Computed values

Q: What does Meep, on r2SCAN with the gap of HSE06 give for Sr2Bi4Ti5O18 (space group P1)?
A: The efficiency of a flat lens's zone at 532 nm is 48 %.